Simulation summary

According to r²SCAN, LaAgAuAl2 (I-4m2, tetragonal) has a states at Fermi level with spin-orbit coupling of 0.53 per eV per atom.